First-principles data

We ran DFT (r2SCAN) on zirconium platinum antimonide (Zr2Pt9Sb) (P4/mmm) and found that its (ρλ)_max (worst transport axis) is 80.2 ×10⁻¹⁶ Ω m².